Compound & Symmetry & Case & Theory & Remark & Result & observed \\
\hline
Au3Bi5Sb & P31m & - & r²SCAN+rVV10 & - & electrons per atom (filled shells, Sb 5s) 1.8; band centre from the Fermi level (filled shells, Sb 5s) -9.08 eV; electrons per atom (filled shells, Sb 5p) 3.4; band centre from the Fermi level (filled shells, Sb 5p) -2.91 eV & - \\
La$_{2}$GaGe & #38 & - & DFT-r2SCAN & - & calculated band gap 0.00 eV & - \\
NaIn(BF$_{4}$)$_{2}$ & #147 & - & DFT-r2SCAN & - & mean Bader charge (Na) 0.92 e; mean Bader charge (In) 0.98 e; mean Bader charge (B) 2.52 e; mean Bader charge (F) -0.87 e & - \\
Sr$_{8}$PtSi$_{2}$O$_{14}$ & #5 & free carriers (electrons) & HSE06 + SOC & - & Seebeck coefficient at 900 K (doping 1e+18 per cm³) -735 μV/K; Seebeck coefficient at 900 K (doping 1e+19 per cm³) -536 μV/K; Seebeck coefficient at 900 K (doping 1e+20 per cm³) -337 μV/K; Seebeck coefficient at 900 K (doping 1e+21 per cm³) -126 μV/K & - \\
Mg3Au2Zn4 & C2/m & (010) surface, 6.4 Å film & DFT-PBEsol & - & density of states within about 0.2 eV of the Fermi level 0.392 states/eV per atom & - \\
Mg$_{3}$In$_{2}$Pb$_{3}$ & #71 & - & SG4 & - & density of states within about 0.2 eV of the Fermi level 0.407 states/eV per atom & - \\
Sb$_{4}$SiTe$_{7}$ & #164 & - & r²SCAN+rVV10 & - & energy above hull 62 meV/atom; cohesive energy 2.86 eV/atom; density 6.23 g/cm³; formation energy with spin-orbit coupling -0.058 eV/atom & - \\
ScMgIr$_{2}$Ga$_{2}$ & #164 & - & DFT-r2SCAN & - & states at the Fermi level 0.22 per eV per atom & - \\
AcCoIrO$_{6}$ & #149 & - & r²SCAN+U & - & gap slope with pressure -15.6 meV/GPa; calculated gap slope with log volume 2.27 eV; calculated least direct gap slope with log volume 1.05 eV; log moment slope with log volume 0.31; hydrostatic bulk modulus 146 GPa & - \\
ZnVN2 & I-42d & - & DFT-r2SCAN & - & shear modulus 58 GPa; Young's modulus 157 GPa & - \\
tetragonal zirconium silicon sulfide (001) on top of trigonal silica(01-11) & - & - & r²SCAN+rVV10 & - & shortest distance across 2.10 Å & - \\
TaSiC$_{2}$ & #186 & - & SevenNet-l3i5 (machine-learned potential) & - & lowest optical phonon at the zone centre (negative if imaginary) 53.91 cm⁻¹ & - \\
Lu$_{2}$CdS$_{4}$ & #227 & - & DFT-r2SCAN & - & energy above hull 0.0 meV/atom; cohesive energy 4.99 eV/atom; density 5.80 g/cm³ & density 5.85 g/cm³ (spinel) \\
amorphous Si$_{0.52}$B$_{0.36}$Sr$_{0.12}$O$_{1.7}$ & - & - & r²SCAN+rVV10 & a learned potential made the glass & longitudinal speed of sound 4.76 km/s; transverse speed of sound 2.79 km/s & - \\
CrPd$_{14}$Ga & #123 & - & DFT-r2SCAN & - & electrons per atom (filled shells, Ga 4p) 2.0; band centre from the Fermi level (filled shells, Ga 4p) -3.94 eV & - \\
ScPdSb & #186 & - & DFT-r2SCAN & - & electrons per atom (filled shells, Sb 5p) 3.9; band centre from the Fermi level (filled shells, Sb 5p) -4.04 eV & - \\